Q: What does DFT (r2SCAN) give for monoclinic Ag2K2NpS4 in C2/m?
A: The largest sphere-integrated spin magnetisation is 2.99 Bohr magnetons.

Q: What does DFT (r2SCAN) give for orthorhombic CoNbP2 in Pnma?
A: The absorption cross section per unit volume of a small sphere in water from 400 to 700 nm is 11 μm²/μm³ and the absorption cross section per unit volume of a small sphere in water from 700 to 1350 nm is 5.8 μm²/μm³.

Task: estimate the DFT (r2SCAN) result for monoclinic NPt2Y6 in P2_1/c.
Answer: electron count per formula unit in the interstitial region 0.41

Q: What does DFT (r2SCAN) give for stannite Cu2MgS4Sn?
A: The axial strain ε_a (%) at a volume strain of 1% is 0.32 and the axial strain ε_c (%) at a volume strain of 1% is 0.36.

Q: What does DFT (PBEsol) give for double perovskite La2O6TiZn?
A: The bulk modulus K is 164 GPa.

Task: estimate the DFT (r2SCAN) result for the 4H-SiC–amorphous Ga0.9Sc0.1O0.91N0.39 interface (remark: a learned potential made the glass).
Answer: insulator density 4.940 g/cc and optical permittivity of the dielectric 4.110

Task: estimate the r²SCAN+U result for monoclinic BiO3V in P2_1/c.
Answer: magnitude of m_s(V) with SOC 1.53 Bohr magnetons

Q: What does DFT (PBEsol) give for orthorhombic Ag3Cu2 in Immm (on the lattice of Au2Ag3)?
A: The lowest q = 0 optical phonon frequency ν_opt (minus sign if imaginary) is 37.74 cm⁻¹.

Task: estimate the hybrid DFT (HSE06) result for CsBe2VF8 in R-3.
Answer: calculated minimum direct band gap 3.82 eV

Q: What does r²SCAN+rVV10 give for AgSe2 in C2/m?
A: The resistivity–mean free path product along the worst axis is 222 ×10⁻¹⁶ Ω m².

Q: What does r²SCAN + SOC give for n-type carriers in monoclinic Ca2O7Ta2 in C2/m?
A: The thermopower at 600 K for a doping level of 1e+18 cm⁻³ is -782 μV K⁻¹, the thermopower at 600 K for a doping level of 1e+19 cm⁻³ is -583 μV K⁻¹, the thermopower at 600 K for a doping level of 1e+20 cm⁻³ is -384 μV K⁻¹ and the thermopower at 600 K for a doping level of 1e+21 cm⁻³ is -180 μV K⁻¹.

Task: estimate the DFT (r2SCAN) result for tetragonal CdGe2O7Ra2 in P-42_1m.
Answer: E_above_hull 0.0 meV/atom, cohesive energy 4.89 eV/atom, density ρ 6.28 g/cc and formation enthalpy with spin-orbit coupling -2.254 eV/atom

Task: estimate the DFT (r2SCAN) result for orthorhombic AlCuLa2 in Imm2.
Answer: volume 24.7 Å³ per atom

Q: What does DFT (r2SCAN) give for cubic O3W in Im-3?
A: The electron occupation of the 5d subshell per tungsten atom is 3.0, the W 5d-band center vs. VBM (occupied states) is -4.40 eV, the electron occupation of the 2p subshell per oxygen atom is 4.8 and the O 2p-band center vs. VBM (occupied states) is -2.62 eV.

Q: What does PBEsol+DMFT give for SrPbCo4C4 in I422?
A: The long-time d-shell moment in the paramagnet (maximum over sites) is 0.162 Bohr magnetons, the maximum short-time (τ = 0) d-shell moment is 1.422 Bohr magnetons and the m*/m_band is 1.243.

Task: estimate the r²SCAN with HSE06 band edges result for substitutional Mg on the Al site in hexagonal AlInO3 in P6_3/mmc (remark: further charges may be stable).
Answer: ZPL energy for electron capture by the 0 charge state 2.65 eV, relaxation energy E_rel (electron capture, initial charge 0) 1.08 eV, mean phonon energy E_ph for capture of an electron by the 0 charge state 67 meV, lower limit of the Huang-Rhys parameter for electron capture at q = 0 16.0, classical nonradiative multiphonon (NMP) barrier for electron capture in charge state 0 0.57 eV and photoluminescence peak energy for radiative recombination of a conduction-band electron with the defect in charge state 0 1.57 eV